First-principles data

[PBEsol+D3(BJ)-ATM] indium gallium sulfide (InGaS2) in P-6m2: conventional cell volume = 180.9 Å³, number of formula units Z = 2
[PET-MAD-S 1.6 (machine-learned potential)] HfO2 in Pca21: conventional cell volume = 133.7 Å³, number of atoms in the cell = 12
[mBEEF] Ge1 Sc2 Se2 Te2 in R-3m: conventional cell volume (hexagonal axes) = 657.5 Å³, number of atoms in the cell = 21
[r2SCAN+U] Ba2MnO3 in C2/c: conventional cell volume (Z = 8) = 856.3 Å³